Simulation summary

Compound	Space group	Theory	Result
Ta4Mo3Pt	Pmmm	DFT-r2SCAN	unscreened intraband plasma energy 4.71 eV; lowest-energy plasmon 14.99 eV; quasi-static Q_LSPR (−ε1/ε2) at 633 nm 0.05; total solar absorptance of an opaque surface 37 %; visible transmittance T_vis at a film thickness of 10 nm 13 %; width of the photon-energy range with hyperbolic dispersion 0.00 eV
LaNi2Au	Pmma	DFT-r2SCAN	unscreened intraband plasma energy 3.29 eV; lowest of the three principal unscreened plasma energies 3.24 eV; lowest-energy plasmon 11.57 eV; quasi-static Q_LSPR (−ε1/ε2) at 633 nm 0.09; total solar absorptance of an opaque surface 41 %; visible transmittance T_vis at a film thickness of 10 nm 24 %
La2Zn4GaGe3	P-4m2	DFT-r2SCAN	unscreened intraband plasma energy 4.05 eV; lowest of the three principal unscreened plasma energies 2.05 eV; lowest-energy plasmon 13.41 eV; total solar absorptance of an opaque surface 40 %; visible transmittance T_vis at a film thickness of 10 nm 18 %; width of the photon-energy range with hyperbolic dispersion 0.07 eV
Ba2Cu2Ga	Immm	DFT-r2SCAN	unscreened intraband plasma energy 3.27 eV; lowest of the three principal unscreened plasma energies 2.51 eV; lowest-energy plasmon 9.03 eV; quasi-static Q_LSPR (−ε1/ε2) at 633 nm 0.27; total solar absorptance of an opaque surface 44 %; visible transmittance T_vis at a film thickness of 10 nm 36 %
Fe3Al2Si	P-3m1	DFT-r2SCAN	unscreened intraband plasma energy 3.65 eV; total solar absorptance of an opaque surface 48 %; visible transmittance T_vis at a film thickness of 10 nm 34 %; average imaginary part of the interband relative permittivity (800–2500 nm) 25
Nb2RhPt	P4/mmm	DFT-r2SCAN	unscreened intraband plasma energy 7.13 eV; lowest-energy plasmon 13.08 eV; quasi-static Q_LSPR (−ε1/ε2) at 633 nm 0.10; total solar absorptance of an opaque surface 35 %; visible transmittance T_vis at a film thickness of 10 nm 14 %; width of the photon-energy range with hyperbolic dispersion 0.00 eV
MgPdPtCu	F-43m	DFT-r2SCAN	unscreened intraband plasma energy 5.79 eV; lowest-energy plasmon 15.79 eV; quasi-static Q_LSPR (−ε1/ε2) at 633 nm 0.49; total solar absorptance of an opaque surface 36 %; visible transmittance T_vis at a film thickness of 10 nm 27 %; average imaginary part of the interband relative permittivity (800–2500 nm) 29
Mg3Pd12Sb	P4/mmm	DFT-r2SCAN	unscreened intraband plasma energy 3.67 eV; lowest of the three principal unscreened plasma energies 3.44 eV; quasi-static Q_LSPR (−ε1/ε2) at 633 nm 0.25; total solar absorptance of an opaque surface 34 %; visible transmittance T_vis at a film thickness of 10 nm 22 %; width of the photon-energy range with hyperbolic dispersion 0.00 eV
ScRu2SiC	Cmcm	DFT-r2SCAN	unscreened intraband plasma energy 3.37 eV; lowest of the three principal unscreened plasma energies 3.13 eV; lowest-energy plasmon 19.08 eV; total solar absorptance of an opaque surface 47 %; visible transmittance T_vis at a film thickness of 10 nm 24 %; width of the photon-energy range with hyperbolic dispersion 0.00 eV
Y2Ir3Cu	R-3m	DFT-r2SCAN	unscreened intraband plasma energy 4.00 eV; lowest-energy plasmon 13.74 eV; quasi-static Q_LSPR (−ε1/ε2) at 633 nm 0.12; total solar absorptance of an opaque surface 38 %; visible transmittance T_vis at a film thickness of 10 nm 21 %; width of the photon-energy range with hyperbolic dispersion 0.00 eV
MnFeCoGa	Pmmm	DFT-r2SCAN	unscreened intraband plasma energy 4.13 eV; lowest of the three principal unscreened plasma energies 3.57 eV; lowest-energy plasmon 17.66 eV; quasi-static Q_LSPR (−ε1/ε2) at 633 nm 0.13; total solar absorptance of an opaque surface 40 %; visible transmittance T_vis at a film thickness of 10 nm 23 %
YSc2Cu4Ge2Si2	Immm	DFT-r2SCAN	unscreened intraband plasma energy 3.11 eV; lowest of the three principal unscreened plasma energies 2.41 eV; lowest-energy plasmon 16.34 eV; total solar absorptance of an opaque surface 51 %; visible transmittance T_vis at a film thickness of 10 nm 21 %; width of the photon-energy range with hyperbolic dispersion 0.00 eV
Sr3Ag9In2	Immm	DFT-r2SCAN	unscreened intraband plasma energy 4.22 eV; lowest of the three principal unscreened plasma energies 3.66 eV; lowest-energy plasmon 8.03 eV; quasi-static Q_LSPR (−ε1/ε2) at 633 nm 1.2; total solar absorptance of an opaque surface 24 %; visible transmittance T_vis at a film thickness of 10 nm 36 %
Ti2RhAu	P4/mmm	DFT-r2SCAN	unscreened intraband plasma energy 3.96 eV; lowest of the three principal unscreened plasma energies 2.89 eV; lowest-energy plasmon 11.09 eV; quasi-static Q_LSPR (−ε1/ε2) at 633 nm 0.30; total solar absorptance of an opaque surface 39 %; visible transmittance T_vis at a film thickness of 10 nm 31 %
Sc4Au3Zn	R-3m	DFT-r2SCAN	unscreened intraband plasma energy 4.37 eV; lowest of the three principal unscreened plasma energies 3.90 eV; lowest-energy plasmon 12.32 eV; quasi-static Q_LSPR (−ε1/ε2) at 633 nm 0.14; total solar absorptance of an opaque surface 44 %; visible transmittance T_vis at a film thickness of 10 nm 47 %
Sc2Cu3Ag	P4mm	DFT-r2SCAN	unscreened intraband plasma energy 4.22 eV; lowest of the three principal unscreened plasma energies 3.52 eV; lowest-energy plasmon 11.90 eV; total solar absorptance of an opaque surface 49 %; visible transmittance T_vis at a film thickness of 10 nm 26 %; width of the photon-energy range with hyperbolic dispersion 0.00 eV
Mg8PtSn2	Immm	DFT-r2SCAN	unscreened intraband plasma energy 4.19 eV; lowest of the three principal unscreened plasma energies 3.54 eV; lowest-energy plasmon 12.34 eV; quasi-static Q_LSPR (−ε1/ε2) at 633 nm 0.07; total solar absorptance of an opaque surface 35 %; visible transmittance T_vis at a film thickness of 10 nm 10 %